Calculated properties

- CsRbPb2I6 (Pmn21, no. 31): PET-OMat-S+D3(BJ) (machine-learned potential) volume of the unit cell 867.6 Å³, number of formula units Z 2, volume per atom 43.38 Å³
- InGa3P2Sb2 (Pm): MACE-MPA-0 (machine-learned potential) volume of the unit cell 212.5 Å³, number of atoms in the cell 8